MACE-MPA-0 (machine-learned potential) gives hexagonal Mg2Ni [P6222, hexagonal] a conventional cell volume of 311.7 Å³ and a number of atoms in the cell of 18.